Computed values

r2SCAN meta-GGA predicts that Eu2RhCuIn4 (space group Amm2) has a Cu–In nearest-neighbor distance of 2.70 Å, a Rh–In nearest-neighbor distance of 2.77 Å, a Eu–Rh nearest-neighbor distance of 2.94 Å and a Eu–Cu nearest-neighbor distance of 3.03 Å.
r2SCAN+rVV10 gives rhombohedral FrPaAs2 (space group No. 166) a Pa–As nearest-neighbor distance of 2.85 Å and a Fr–As nearest-neighbor distance of 3.74 Å.
r2SCAN meta-GGA gives tetragonal YNb2Ru3 (space group No. 123) a Nb–Ru nearest-neighbor distance of 2.64 Å and an Y–Ru nearest-neighbor distance of 3.09 Å.
r2SCAN meta-GGA predicts that Sr4GaON3 (space group Pbca) has a Ga–N nearest-neighbor distance of 1.87 Å, a Sr–N nearest-neighbor distance of 2.49 Å and a Sr–O nearest-neighbor distance of 2.58 Å.
r2SCAN+rVV10 predicts that orthorhombic RbGdBeSe3 (space group No. 63) has a Be–Se nearest-neighbor distance of 2.22 Å, a Gd–Se nearest-neighbor distance of 2.83 Å and a Rb–Se nearest-neighbor distance of 3.44 Å.
r2SCAN meta-GGA gives monoclinic Hf2Cr2Si2C (space group No. 12) a Cr–C nearest-neighbor distance of 1.87 Å, a Cr–Si nearest-neighbor distance of 2.33 Å and a Hf–C nearest-neighbor distance of 2.40 Å.
r2SCAN+rVV10 gives tetragonal K2PdBr5 (space group No. 107) a Pd–Br nearest-neighbor distance of 2.47 Å and a K–Br nearest-neighbor distance of 3.48 Å.
r2SCAN+rVV10 gives monoclinic NiSb2Se4 (space group No. 12) a Ni–Se nearest-neighbor distance of 2.46 Å and a Sb–Se nearest-neighbor distance of 2.63 Å.
r2SCAN meta-GGA predicts that Ca2PtGe2Si (space group Fmmm) has a Pt–Si nearest-neighbor distance of 2.31 Å, a Ge–Si nearest-neighbor distance of 2.38 Å and a Ca–Ge nearest-neighbor distance of 3.21 Å.
r2SCAN meta-GGA predicts that monoclinic RbUBS4 (space group No. 11) has a B–S nearest-neighbor distance of 1.93 Å, a U–S nearest-neighbor distance of 2.66 Å and a Rb–S nearest-neighbor distance of 3.37 Å.
r2SCAN meta-GGA gives tetragonal Ru2RhPt (space group No. 99) a minimum Ru–Ru interatomic distance of 2.63 Å, a Ru–Rh nearest-neighbor distance of 2.68 Å and a minimum Pt–Pt interatomic distance of 2.70 Å.
r2SCAN meta-GGA predicts that V2FeNi9 (space group P4/mmm) has a V–Ni nearest-neighbor distance of 2.46 Å, a Fe–Ni nearest-neighbor distance of 2.48 Å and a minimum Ni–Ni interatomic distance of 2.48 Å.